r²SCAN run on RbP3O8 (P-3) finished: conventional cell volume (12 atoms) = 156.0 Å³
PBEsol+D3(BJ) run on ZnTe (F-43m) finished: volume of the conventional unit cell = 213.9 Å³, number of atoms in the cell = 8, volume per atom = 26.74 Å³
r²SCAN run on Cd3MnO4 (Pmmm, no. 47) (remark: not the ground state) finished: unit cell volume (8 atoms) = 100.2 Å³
GGA-PBEsol run on CuCo2Ru2 (I4mm, no. 107) finished: unit cell volume = 117.2 Å³, number of atoms in the cell = 10
rVV10 run on CdCl2-type NiCl2 finished: conventional cell volume (hexagonal axes) = 180.6 Å³, number of formula units Z = 3
r²SCAN run on Zn5Ba2O7 (Cmc2_1, no. 36) finished: volume of the conventional unit cell = 799.1 Å³, number of formula units Z = 4
r2SCAN+D3(BJ) run on SeO2 (C2/c) finished: unit-cell volume = 176.7 Å³, number of formula units Z = 4
LAK run on SnPtLa (P-6m2, no. 187) finished: conventional cell volume = 78.61 Å³, number of atoms in the cell = 3
r2SCAN+rVV10 run on LuLa3 (Pm-3m, no. 221) finished: cell volume V (Z = 1) = 136.7 Å³
PET-MAD-S 1.6 (machine-learned potential) run on SnPb3Zn2S6 (P3m1, no. 156) (remark: doubtful: it relaxed to a cell whose proportions differ from the given one's by over 8%) finished: cell volume V (Z = 1) = 303.1 Å³
LDA run on Sc2S (I4/mmm) finished: unit cell volume (12 atoms) = 194.8 Å³
MACE-MPA-0 (machine-learned potential) run on Sn4Cu3Co (P-3m1, no. 164) finished: volume of the conventional unit cell (Z = 1) = 149.7 Å³, volume per atom = 18.71 Å³
HSE run on γ'-MoC (P6_3/mmc, no. 194) finished: cell volume V = 81.55 Å³, number of formula units Z = 4
r²SCAN run on GaAl2Fe6B6 (C2/m, no. 12) finished: unit cell volume (Z = 2) = 272.6 Å³
r2SCAN+rVV10 run on PdNa2P2 (Cmcm, no. 63) finished: cell volume V (Z = 4) = 417.0 Å³, volume per atom = 20.85 Å³
SevenNet-0 (machine-learned potential) run on BiFe2V2Sb (P-4m2, no. 115) finished: unit cell volume (6 atoms) = 102.2 Å³, volume per atom = 17.04 Å³
GGA-PBE run on VHI (P6_3/mmc, no. 194) finished: cell volume (6 atoms) = 142.8 Å³
mBEEF run on vacancy-ordered double perovskite PtCs2Br6 finished: volume of the conventional unit cell (Z = 4) = 1337 Å³
MACE-MPA-0 (machine-learned potential) run on Tl3AsS3 (R3m, no. 160) finished: unit cell volume (hexagonal axes) = 603.4 Å³, number of atoms in the cell = 21
GGA-PBEsol run on brownmillerite-type Al2Ca2O5 finished: unit cell volume (Z = 4) = 404.4 Å³, volume per atom = 11.23 Å³
r²SCAN run on NbSrPS2 (P4/mmm, no. 123) finished: cell volume V (5 atoms) = 114.2 Å³
r²SCAN run on CrTaC (P4/nmm, no. 129) finished: volume of the unit cell (78 atoms) = 941.5 Å³
r2SCAN+rVV10 run on BiLa3Se6 (Cmc2_1, no. 36) finished: unit cell volume = 1222 Å³, number of atoms in the cell = 40
r²SCAN run on Ca5Ge3O11 (P-1, no. 2) finished: unit cell volume = 519.5 Å³, number of formula units Z = 2
GGA-PBEsol run on InLaAlSr (P4mm, no. 99) finished: volume of the unit cell (4 atoms) = 116.9 Å³, volume per atom = 29.24 Å³
r2SCAN+rVV10 run on SrMg5Sb2As2 (P-3m1) finished: unit-cell volume (Z = 1) = 253.3 Å³
GGA-PBEsol run on Nb2AsP (Imm2) finished: conventional cell volume = 130.7 Å³, number of formula units Z = 2
r2SCAN+U+rVV10 run on PdFeSbO5 (P2_1, no. 4) finished: cell volume V (64 atoms) = 725.8 Å³, volume per atom = 11.34 Å³
r2SCAN+rVV10 run on Li5PO (Cmc21) finished: unit cell volume (Z = 4) = 321.7 Å³, volume per atom = 11.49 Å³
r²SCAN run on CaB2C2 (P4/mbm, no. 127) finished: unit cell volume = 106.6 Å³, number of formula units Z = 2
MACE-MPA-0 (machine-learned potential) run on GaLiCs2I6 (P4/mmm, no. 123) (remark: doubtful: it relaxed to a cell whose proportions differ from the given one's by over 8%) finished: volume of the conventional unit cell = 438.5 Å³, number of formula units Z = 1
HSE06+D3 run on C10H17 (P-1, no. 2) finished: cell volume V (Z = 2) = 418.5 Å³